Ca3NiMnO6 in R-3c by r2SCAN+U => vibrational entropy (50 K) 7 J/(mol K), vibrational entropy (100 K) 40 J/(mol K), vibrational entropy (200 K) 129 J/(mol K), vibrational entropy (298 K) 208 J/(mol K), vibrational entropy (600 K) 376 J/(mol K), vibrational entropy (1000 K) 512 J/(mol K)
Ba₄Hf₃O₁₀ in I4/mmm by r2SCAN => vibrational entropy (50 K) 42 J/(mol K), vibrational entropy (100 K) 143 J/(mol K), vibrational entropy (200 K) 320 J/(mol K), vibrational entropy (298 K) 452 J/(mol K), vibrational entropy (600 K) 722 J/(mol K), vibrational entropy (1000 K) 932 J/(mol K)